{"compound": "Mg4Ag2Ga", "space_group": "R-3m", "method": "r²SCAN", "reflectance (450 nm) [%]": 81, "reflectance (550 nm) [%]": 81, "reflectance (633 nm) [%]": 80, "reflectance (650 nm) [%]": 79}